{"compound": "Fe2Co2Al7", "space_group": "C2/m, monoclinic", "method": "EAM (force field)", "remark": "without LO-TO splitting", "highest optical phonon frequency at Γ [cm⁻¹]": 332}
{"compound": "praseodymium metaphosphate (PrP3O9)", "space_group": "C222_1, orthorhombic", "method": "DFT-r2SCAN", "αe": 2.87, "binding energy of the electron polaron [meV]": 179, "m*_pol (electron) [m_0]": 1.1, "mean longitudinal optical phonon energy [meV]": 60}
{"compound": "spinel mercury thiochromite", "method": "DFT-r2SCAN", "site-resolved spin magnetic moment of Cr [Bohr magnetons]": 2.81, "expt.": "ordered moment 2.71 μB (for Cr, 4.2 K)"}
{"compound": "Ba2MnS3", "space_group": "Pnma", "method": "DFT-r2SCAN", "TMF [K]": 176, "Weiss temperature [K]": -210, "bandwidth of the spin-wave dispersion [meV]": 20, "expt.": "Curie-Weiss temperature -210 K (K2AgI3 type, Curie-Weiss fit above 300 K, magnetic susceptibility)"}
{"compound": "Ti4SnPN2", "space_group": "P-6m2", "system": "Zr substituting for Ti (site 2 of 2), 1 in 16", "method": "DFT-r2SCAN", "lattice parameter a [Å]": 3.153, "lattice constant c [Å]": 12.49, "avg. dopant–NN distance (3 neighbors) [Å]": 2.223, "relative change in mean atomic volume [%]": 1.499}
{"compound": "Pt7Al", "space_group": "Fm-3m", "method": "DFT-r2SCAN", "formation energy [eV/atom]": -0.4}
{"compound": "C26H39Cl2N2O4Sc", "space_group": "C2, monoclinic", "method": "r²SCAN+rVV10 shifted to the HSE06 gap", "RI (long-wavelength limit)": 1.70, "electronic contribution to the dielectric constant": 2.88, "refractive index at 589 nm": 1.73, "static electronic birefringence": 0.135, "birefringence Δn at 589 nm": 0.158, "Abbe value": 29}
{"compound": "Na2ZnGeO4", "space_group": "Pc, monoclinic", "method": "DFT-r2SCAN", "formation energy [eV/atom]": -1.9}
{"compound": "NiRh2Ir2", "space_group": "Immm, orthorhombic", "method": "DFT-r2SCAN", "density of states at the Fermi level [per eV per atom]": 1.16}
{"compound": "MgZnSe2", "space_group": "Pmn2_1, orthorhombic", "system": "T/K = 300", "method": "r²SCAN+rVV10", "lattice thermal conductivity along the a axis [W m⁻¹ K⁻¹]": 14, "phonon thermal conductivity along b [W m⁻¹ K⁻¹]": 11, "lattice part of the thermal conductivity along c [W m⁻¹ K⁻¹]": 12}
{"compound": "LuAsSe", "space_group": "Pnma, orthorhombic", "system": "holes", "method": "r²SCAN with spin–orbit coupling", "remark": "The undoped crystal's own electrons and holes change the coefficient by 10 μV/K or more up to 10¹⁹ per cm³ at 300 K, up to 10²⁰ at 600 K and up to 10²⁰ at 900 K, and the second set's often at heavier doping and lower temperature too. Those values, of which some even have their sign reversed, hang on the gap, and on giving electrons and holes the same relaxation time. r2SCAN usually makes a gap too narrow", "max. power factor/τ (Seebeck magnitude ≥ 100 μV/K, T = 300 K) [×10¹⁰ W/(m K² s)]": 6.0, "max. power factor/τ (Seebeck magnitude ≥ 100 μV/K, T = 600 K) [×10¹⁰ W/(m K² s)]": 32}
{"compound": "Li2CdO2", "space_group": "P-3m1", "method": "DFT-r2SCAN", "in-plane (ab) hole effective mass [m_0]": 1.1, "c-axis hole mass mh,c [m_0]": 3.1}
{"compound": "Li2MgSnTe4", "space_group": "I-4, tetragonal", "method": "DFT-HSE06", "computed energy band gap [eV]": 2.0}
{"compound": "HgCd2S3", "space_group": "Cmc21", "system": "Hg on Cd's site, in the growth that favours it most", "method": "r²SCAN+rVV10 with HSE06 band edges", "formation energy with the Fermi level at midgap [eV]": 0.10}
{"compound": "La4P2TeSe", "space_group": "P2/m, monoclinic", "method": "r²SCAN+rVV10", "mean atomic volume [A^3/atom]": 29}
{"compound": "Zr3Al2N", "space_group": "P4_132, cubic", "method": "r²SCANh", "remark": "the magnetic order is undecided", "largest atomic magnetic moment [Bohr magnetons]": 0.08, "magnetization [T]": 0.07}
{"compound": "MgTaPt2", "space_group": "P4/mmm, tetragonal", "method": "DFT-HSE06", "average DOS within approximately ±0.4 eV of the Fermi level [states/eV per atom]": 0.299}
{"compound": "palladous sulfate (PdSO4)", "space_group": "C2/c, monoclinic", "method": "PET-OMAD-S (machine-learned potential)", "Hill shear modulus [GPa]": 16.52, "Hill Young's modulus EH [GPa]": 40.98, "Poisson's ratio νH in the Hill approximation": 0.240, "longitudinal wave speed cL in a polycrystal [km/s]": 3.546, "aggregate shear-wave velocity VS [km/s]": 2.074, "θD^el [K]": 280.2}
{"compound": "LaYCdSe4", "space_group": "Imma, orthorhombic", "system": "(001) face", "method": "r²SCAN+rVV10", "surface ionization energy [eV]": 5.8}
{"compound": "HfTi3V2Si4Ge2", "space_group": "Pmm2, orthorhombic", "method": "DFT-r2SCAN", "mean atomic volume [A^3/atom]": 15}
{"compound": "La2CuSbS5", "space_group": "Ima2, orthorhombic", "method": "DFT-r2SCAN", "mean atomic volume [A^3/atom]": 22}
{"compound": "YMg2Au3", "space_group": "P-3m1", "method": "DFT-r2SCAN", "crystal density [g cm⁻³]": 10.21, "energy relative to competing phases [meV/atom]": 19, "cohesive energy of the solid [eV/atom]": 3.70, "Fermi-level density of states [per eV per atom]": 0.41}
{"compound": "ZnIn2CrO6", "space_group": "P1", "method": "r²SCAN+U", "Curie temperature [K]": 30, "TMF [K]": 45, "Weiss temperature [K]": 45, "bandwidth of the spin-wave dispersion [meV]": 24, "spin wave stiffness D [meV Å²]": 38, "exchange constant A [pJ/m]": 0.27}
{"compound": "CuGaTeSe", "space_group": "Cc, monoclinic", "system": "vacancy on the Cu sublattice (V_Cu), Δμ at the growth limit of lowest defect ΔHf", "method": "r²SCAN+rVV10 with HSE06 band edges", "formation energy with the Fermi level at midgap [eV]": -0.23}
{"compound": "VCo2Zn", "space_group": "Fm-3m, cubic", "method": "DFT-r2SCAN", "bulk modulus B0 [GPa]": 187}
{"compound": "Pd4In3", "space_group": "R-3, rhombohedral", "method": "DFT-r2SCAN", "C15 [GPa]": 20.0}
{"compound": "lithium metagermanate (Li2GeO3)", "space_group": "C2/m, monoclinic", "method": "DFT-r2SCAN", "me* (DOS) [m_0]": 0.52, "CB effective density of states at 300 K [cm⁻³]": 9.5e+18, "splitting between the lowest and second-lowest conduction bands [eV]": 2.18, "effective mass of holes [m_0]": 2.2, "mdh* [m_0]": 3.1, "effective valence band density of states (300 K) [cm⁻³]": 1.4e+20}
{"compound": "copper sesquioxide (Cu2O3)", "space_group": "R-3c, rhombohedral", "method": "DFT-r2SCAN", "mean on-site interatomic force constant (IFC) for Cu [N/m]": 286, "mean on-site interatomic force constant (IFC) for O [N/m]": 194}
{"compound": "Ca2ZnP2", "space_group": "Cmc2_1, orthorhombic", "method": "DFT-r2SCAN", "CBM effective mass [m_0]": 0.38}
{"compound": "YbMg2RuH8", "space_group": "P-3m1, trigonal", "method": "DFT-r2SCAN", "energy above the hull (EAH) [meV/atom]": 25, "cohesive energy of the solid [eV/atom]": 3.00, "crystal density [g cm⁻³]": 4.91, "heat of formation with spin-orbit effects included [eV/atom]": -0.452}
{"compound": "La2PtZnIn", "space_group": "P2_1/m, monoclinic", "method": "DFT-r2SCAN", "C46 [GPa]": -0.7}
{"compound": "ZnGaVO4", "space_group": "C2/m, monoclinic", "method": "r²SCAN+U", "centroid of the Zn-projected phonon DOS [cm⁻¹]": 187, "centroid of the Ga-projected phonon DOS [cm⁻¹]": 231, "centroid of the V-projected phonon DOS [cm⁻¹]": 306, "centroid of the O-projected phonon DOS [cm⁻¹]": 464}